Formula	Space group	Method	Elastic constant (C46) [GPa]
Sr₃Al₂Si₄	#12	r2SCAN	-5.7